DFT results

RhCo₄ [I4/m] by r2SCAN+rVV10 -> volume of the unit cell (Z = 2) 115.2 Å³
Cu₃Ag₂Zn [Cmmm] by DFT-r2SCAN -> unit cell volume (Z = 4) 332.1 Å³, volume per atom 13.84 Å³
Cu3Pt [Pm-3m] by RPBE -> volume of the conventional unit cell (Z = 1) 53.67 Å³
MgLaLuO₄ [Aem2] by MACE-MPA-0 (machine-learned potential) -> unit cell volume (Z = 4) 366.6 Å³, volume per atom 13.09 Å³
HfAu4Al3 [R-3m] by DFT-r2SCAN -> unit cell volume (hexagonal axes) 408.5 Å³, number of formula units Z 3, volume per atom 17.02 Å³
Al₆CON₄ [P2₁] by HSEsol -> unit-cell volume 251.5 Å³, number of atoms in the cell 24
MoCu₂B₄ [Immm] by DFT-r2SCAN -> cell volume V 124.5 Å³, number of atoms in the cell 14, volume per atom 8.895 Å³
LiPt [P6̄m2] by DFT-PBE -> volume of the unit cell 28.11 Å³, number of atoms in the cell 2
Ca3Au3PSb2 [P-62m] by PET-OMat-S (machine-learned potential) -> unit cell volume (Z = 1) 210.7 Å³
Li3TiS3Br [R3m] by DFT-r2SCAN -> cell volume V (hexagonal axes) 413.3 Å³, number of formula units Z 3
Pt₄Pd₃Al [Fmmm] by DFT-PBEsol -> volume of the unit cell (Z = 4) 466.9 Å³
In2GaYN4 [P3m1] by PET-MAD-S 1.6 (machine-learned potential) -> unit cell volume (16 atoms) 243.0 Å³, volume per atom 15.19 Å³